actinium phosphide in Fm-3m; r²SCAN+rVV10; cell volume V (8 atoms): 249.0 Å³
AlTaTe4 in P-6m2; DFT (LDA); cell volume V (Z = 2): 310.6 Å³
AuInAg in R-3m; DFT-PBEsol; cell volume V (hexagonal axes, 18 atoms): 386.1 Å³
Hf3GeO8 in Immm; DFT-PBEsol; cell volume V (24 atoms): 279.0 Å³